Computed values

HSE06 hybrid DFT run on rutile SnO2 (#136), Al on the Sn site paired with In on the Sn site (remark: shallow levels aren't counted) finished: lowest stable charge state q_min = -2 e
PET-OMAD-S (machine-learned potential) run on Y2S2Se (#71), +4.5% shear deformation between [010] and [100] finished: total energy per atom referenced to zero strain = 4.211 meV/atom, shearing stress (τ) = 1.119 GPa
r2SCAN+rVV10 run on V2P4S13 (P-1), (001) surface, ending in P over S and 2 S, from the bulk band edges finished: surface ionisation energy = 5.7 eV
HSE06 hybrid DFT run on hcp Al (#194) finished: DOS within ~0.2 eV of EF = 0.365 states/eV per atom, average band velocity magnitude at EF = 16.59 10⁵ m/s
r2SCAN meta-GGA run on ScCu6Al6 (#71) finished: modulus of rigidity (G) = 84.4 GPa, tensile modulus = 208 GPa, Poisson's ratio = 0.23, crystal density = 5.43 g cm⁻³, bulk modulus under hydrostatic loading = 129 GPa, A^U = 0.13
r2SCAN+U run on SrV2O5 (#59) finished: E above hull = 0.0 meV/atom, crystal density = 4.19 g cm⁻³
r2SCAN meta-GGA run on IrOs2Te6 (Pnma) finished: magnetization M = 0.0 μB per atom
r2SCAN+rVV10 run on RbInTe2 (#15) finished: volume per atom = 41 Å³ per atom
r2SCAN+U run on Ba3Fe2ZrO9 (#164) finished: Vzz(Fe) = 0.29 ×10²¹ V/m², Fe-site field-gradient asymmetry parameter = 0.00, Vzz(Zr) = -0.92 ×10²¹ V/m², Zr-site field-gradient asymmetry parameter = 0.00, size of the Zr NMR quadrupolar coupling CQ = 3.93 MHz, max. NQR freq. (Zr) = 1.18 MHz
r2SCAN + spin-orbit coupling run on BaCu2P4 (#70), conduction electrons (remark: The undoped crystal's own electrons and holes change the coefficient by 10 μV/K or more up to 10²¹ per cm³ at 300 K, up to 10²¹ at 600 K and up to 10²¹ at 900 K, and the second set's often at heavier doping and lower temperature too. Those values, of which some even have their sign reversed, hang on the overlap, and on giving electrons and holes the same relaxation time. r2SCAN can close a real gap. HSE06 gives these bands no gap) finished: maximum power factor divided by relaxation time at 300 K = 1.1 ×10¹⁰ W/(m K² s), maximum power factor divided by relaxation time at 600 K = 3.3 ×10¹⁰ W/(m K² s), maximum power factor divided by relaxation time at 900 K = 4.7 ×10¹⁰ W/(m K² s)
r2SCAN+rVV10 run on FrNpS2 (#194) finished: Vzz(Fr) = -41.1 ×10²¹ V/m², Fr-site field-gradient asymmetry parameter = 0.00, Vzz(S) = 0.75 ×10²¹ V/m², S-site field-gradient asymmetry parameter = 0.09, size of the S NMR quadrupolar coupling CQ = 1.26 MHz, max. NQR freq. (S) = 0.632 MHz
HSE06 hybrid DFT run on Sr4TiCoO8 (Cmmm), neutral Sr vacancy (site 2 of 2), 28-atom cell, from the pure elements finished: ΔEf = 9.4 eV
PBEsol+DMFT at 600 K with a fixed double counting run on gupeiite (Fe3Si), double counting: fixed, kelvin: 600 finished: magnetic-ion contribution to the states at the poorer edge of the DMFT gap (0 if there is no gap or a wide band sets it) = 0.00 %
r2SCAN meta-GGA run on ZrAgAu6 (#12) finished: colour parameter L* = 78, a* value = 0.00, CIELAB yellow-blue coordinate b* = -2, CIELAB chroma = 2
r2SCAN+rVV10 with HSE06 band edges run on AlP(110) [F-43m] with a BeS(110) [F-43m] overlayer finished: VBO (BeS relative to AlP) = -1.10 eV, CBO (BeS relative to AlP) = 0.71 eV
r2SCAN meta-GGA run on ScCu2Si (Cmcm) finished: colour parameter L* = 78, a* value = -2, CIELAB yellow-blue coordinate b* = 1, CIELAB chroma = 2